r²SCAN+rVV10 predicts that orthorhombic LaGeBi (space group Cmcm) has a mean Bader charge (La) of 1.46 e, a mean Bader charge (Ge) of -0.97 e and a mean Bader charge (Bi) of -0.50 e.
r²SCAN+SOC gives holes in the valence band of orthorhombic LaMg₂TaN₄ (space group Pmn2₁) a Seebeck coefficient at 900 K (doping 1e+18 per cm³) of 783 μV/K, a Seebeck coefficient at 900 K (doping 1e+19 per cm³) of 585 μV/K, a Seebeck coefficient at 900 K (doping 1e+20 per cm³) of 388 μV/K and a Seebeck coefficient at 900 K (doping 1e+21 per cm³) of 197 μV/K.